DFT results

Q: What does r2SCAN meta-GGA give for Zr5AlPb3 (space group P6_3/mcm, hexagonal)?
A: The reflectivity (450 nm) is 45 %, the reflectivity (550 nm) is 49 %, the reflectivity (633 nm) is 52 % and the reflectivity (650 nm) is 52 %.